## Ga4Mn (Im-3m, No. 229)
revPBE results
unit-cell volume: 179.2 Å³
number of formula units Z: 2

## Ga6FeScCa (F-43m, No. 216)
r2SCAN results
unit cell volume (Z = 4): 635.4 Å³
volume per atom: 17.65 Å³

## Na2Sr2S3O12 (I2_13, No. 199)
HSE06 results
unit cell volume (76 atoms): 1100 Å³
volume per atom: 14.47 Å³

## AsTe (Fm-3m, No. 225)
PBEsol results
unit cell volume (8 atoms): 200.2 Å³
volume per atom: 25.03 Å³

## marcasite-type ruthenium dinitride
WC results
volume of the unit cell: 53.58 Å³
number of atoms in the cell: 6

## PaCl4 (I41/amd)
r2SCAN+rVV10 results
volume of the conventional unit cell: 525.8 Å³
number of formula units Z: 4

## NiCe (R-3m, No. 166)
PBEsol results
unit cell volume (hexagonal axes, 6 atoms): 102.9 Å³

## ZnMgSe2 (P3m1, No. 156)
SevenNet-l3i5 (machine-learned potential) results
volume of the conventional unit cell: 101.7 Å³
number of formula units Z: 1